DFT results

Formula; Symmetry; Functional; Result
Ir4Ni; I4/m; DFT (r2SCAN); "cell volume V (Z = 2) 135.5 Å³; volume per atom 13.55 Å³"
Np2MnRb2Te6; C2/m, no. 12; r2SCAN+rVV10; conventional cell volume (22 atoms) 845.2 Å³
K4NaPa3S8; R-3m; r2SCAN+rVV10; unit cell volume (hexagonal axes, 48 atoms) 1259 Å³
Cd2CaAs2; P-3m1, no. 164; optB88-vdW; volume of the conventional unit cell (5 atoms) 124.7 Å³
layered α-lithium aluminium oxide; -; DFT (r2SCAN); "conventional cell volume (hexagonal axes) 95.93 Å³; number of formula units Z 3"
KCoSe2; R-3m; PBEsol+U; "cell volume V (hexagonal axes) 248.1 Å³; number of formula units Z 3"
CaNaKSiS4; Cc, no. 9; hybrid DFT (HSE06); "unit-cell volume 750.1 Å³; number of formula units Z 4; volume per atom 23.44 Å³"
demicheleite-(Cl) (BiSCl); Pnma; r2SCAN+rVV10; cell volume V (Z = 4) 308.6 Å³
Pb3SeTe2; C2/c, no. 15; DFT (LDA); cell volume (Z = 4) 753.3 Å³
NbMg5LiO8; Immm, no. 71; hybrid DFT (HSE06); unit cell volume (30 atoms) 307.5 Å³
columbium carbide (NbC); P-6m2, no. 187; DFT (LDA); "volume of the conventional unit cell 22.31 Å³; number of atoms in the cell 2"
Pd3H2; Immm, no. 71; DFT (r2SCAN); "unit cell volume 99.20 Å³; number of atoms in the cell 10"
Nb3V3RhGa; R3; DFT (PBEsol); unit cell volume (hexagonal axes, Z = 3) 360.2 Å³
ZnAuPd; I4mm, no. 107; DFT (PBEsol); "unit cell volume 89.16 Å³; number of atoms in the cell 6; volume per atom 14.86 Å³"
Ni4Ru; Immm, no. 71; DFT (r2SCAN); "volume of the unit cell (Z = 2) 111.1 Å³; volume per atom 11.11 Å³"
TeAsI; P3m1, no. 156; PET-MAD-S 1.6+D3(BJ) (machine-learned potential); "unit cell volume 96.05 Å³; number of atoms in the cell 3"
titanium orthosilicate (TiSiO4); F-43m, no. 216; DFT (r2SCAN); "unit-cell volume 492.5 Å³; number of atoms in the cell 24; volume per atom 20.52 Å³"
TbTeF; R3m, no. 160; DFT (r2SCAN); conventional cell volume (hexagonal axes, Z = 3) 219.5 Å³
AgPdC2; P6_3/mmc, no. 194; DFT (LDA); "cell volume V (Z = 2) 96.20 Å³; volume per atom 12.02 Å³"
GaNi6Se2; I4mm, no. 107; DFT (r2SCAN); volume of the unit cell (18 atoms) 235.4 Å³
In2PAs; P3m1, no. 156; DFT (r2SCAN); "unit-cell volume 108.3 Å³; number of atoms in the cell 4; volume per atom 27.08 Å³"
Cr5Ag2Li2O10; P-3m1, no. 164; r2SCAN+U; "conventional cell volume (19 atoms) 199.1 Å³; volume per atom 10.48 Å³"
PbSrH6; R-3, no. 148; PET-MAD-S 1.6 (machine-learned potential); "unit cell volume (hexagonal axes) 290.1 Å³; number of atoms in the cell 24"
Sn4ReNb3W4; Amm2, no. 38; DFT (r2SCAN); unit cell volume (24 atoms) 465.7 Å³